Calculated properties

Formula & Symmetry & Theory & Result \\
\hline
TaHfN & P4/nmm & r2SCAN & resistivity at 300 K (a) 25 μΩ cm; resistivity at 300 K (c) 32 μΩ cm \\
GaZr3N & Cmcm & r2SCAN & resistivity at 300 K (a) 17 μΩ cm; resistivity at 300 K (b) 91 μΩ cm; resistivity at 300 K (c) 46 μΩ cm \\
Y3Ni4B4C3 & I4/mmm & r2SCAN & resistivity at 300 K (a) 29 μΩ cm; resistivity at 300 K (c) 54 μΩ cm \\
Ir4SiP & P4/mmm & r2SCAN & resistivity at 300 K (a) 6.7 μΩ cm; resistivity at 300 K (c) 6.8 μΩ cm \\
Ir2LaGeSi & I4mm & PBEsol + spin-orbit coupling & resistivity at 300 K (a) 36 μΩ cm; resistivity at 300 K (c) 13 μΩ cm \\